Simulation summary

r2SCAN+rVV10 predicts that ReGaCl8 (Cmcm, orthorhombic) has a mass density of 3.46 g cm⁻³, an E_hull (compound itself excluded from the hull) of 3 meV per atom and an E_coh of 3.21 eV atom⁻¹.